Bi3W (No. 129) | r2SCAN+rVV10 | total spin moment per formula unit 0.00 μB
bismuth tellurium bromide (No. 156) | r2SCAN+D4 | net moment per formula unit 0.00 μB